Computed values

With r2SCAN meta-GGA, we obtain for tetragonal Ba5AgAu4 (P4/mmm) (remark: metallic, and in good metals electrons carry most of the heat) a K/μ of 2.44, a longitudinal acoustic velocity of 2.54 km/s, a transverse speed of sound of 1.31 km/s, a mean sound velocity vm of 1.47 km/s, a Debye temperature (ΘD) of 137 K and a minimum lattice contribution to the thermal conductivity of 0.28 W/(m K).

With r2SCAN meta-GGA, we obtain for rhombohedral NiPd3Ga4 (R3) (remark: metallic, and in good metals electrons carry most of the heat) a K/μ of 2.62, a longitudinal acoustic velocity of 4.87 km/s, a transverse speed of sound of 2.45 km/s, a mean sound velocity vm of 2.75 km/s, a Debye temperature (ΘD) of 338 K and a minimum lattice contribution to the thermal conductivity of 0.93 W/(m K).

Calculations on La6OsI10 (P-1) with r2SCAN+rVV10 yield a K/μ of 1.76, a longitudinal acoustic velocity of 2.36 km/s, a transverse speed of sound of 1.34 km/s, a mean sound velocity vm of 1.49 km/s, a Debye temperature (ΘD) of 128 K and a minimum lattice contribution to the thermal conductivity of 0.23 W/(m K).

With r2SCAN meta-GGA, we obtain for hexagonal LiPt (P-6m2) (remark: metallic, and in good metals electrons carry most of the heat) a K/μ of 2.27, a longitudinal acoustic velocity of 4.03 km/s, a transverse speed of sound of 2.12 km/s, a mean sound velocity vm of 2.37 km/s, a Debye temperature (ΘD) of 296 K and a minimum lattice contribution to the thermal conductivity of 0.81 W/(m K).